First-principles data

Cu2BeSiTe4 in I-4 | r2SCAN | cell volume (Z = 2) 400.3 Å³
K4Cu3O6 in C2/m | r2SCAN | cell volume 427.7 Å³ | number of atoms in the cell 26 | volume per atom 16.45 Å³
ZnFeO(PO4) in Cc | r²SCAN+U | cell volume 370.2 Å³ | number of formula units Z 4
SrHfTaIr2 in I-4m2 | r2SCAN | cell volume (10 atoms) 218.7 Å³
GeBi2Te4 in R-3m | SCAN+rVV10 | cell volume (hexagonal axes, 21 atoms) 670.4 Å³ | volume per atom 31.93 Å³
BaLaNO in R3m | r²SCAN+rVV10 | cell volume (hexagonal axes, 12 atoms) 236.6 Å³
CsVSe2 in C2/c | r2SCAN | cell volume 2107 Å³ | number of atoms in the cell 64 | volume per atom 32.92 Å³
Cd2SeTe in P-4m2 | MACE-MPA-0 (machine-learned potential) | cell volume 133.4 Å³ | number of formula units Z 1